First-principles data

C16H10Br2F4N2 (P-1) by r2SCAN+rVV10 shifted to the HSE06 gap -> zero-frequency electronic refractive index 1.78, high-frequency dielectric constant 3.18, refractive index n (λ = 589 nm) 1.84, double refraction at long wavelengths 0.341, optical anisotropy Δn (589 nm) 0.388, V-number 21